Computed values

According to DFT (r2SCAN), trigonal Y2CaCBr4 (space group P-3m1) has a unit cell volume of 218.2 Å³, a number of atoms in the cell of 8 and a volume per atom of 27.28 Å³. At the DFT (r2SCAN) level, Sr4Sn4O11 (space group Pm) shows a unit cell volume (19 atoms) of 265.8 Å³. According to PET-MAD-S 1.6 (machine-learned potential), hexagonal AlYIn (space group P-62m) has a unit cell volume (Z = 3) of 210.1 Å³ and a volume per atom of 23.34 Å³. At the r²SCAN+rVV10 level, orthorhombic AlCuS2 (space group Pna2_1) shows a unit cell volume of 291.4 Å³ and a number of atoms in the cell of 16.